CsCl-type ScRu; GGA-PBEsol; cell volume V 31.92 Å³; number of formula units Z 1
FeB-type TiSi in Pnma; r²SCAN; volume of the conventional unit cell 118.1 Å³; number of atoms in the cell 8